Computed values

Task: estimate the r2SCAN+rVV10 result for tetragonal Sc5GeBi4 [I4/m].
Answer: permittivity at 633 nm (ε1) 8.1 and permittivity at 633 nm (ε2) 14